Computed values

When NiPt4 (space group I4/m, no. 87) is calculated with r2SCAN, the formation energy from the elements is -0.05 eV atom⁻¹.
When Co6PtNi (space group Pmm2, no. 25) is calculated with r2SCAN, the formation energy from the elements is -0.04 eV atom⁻¹.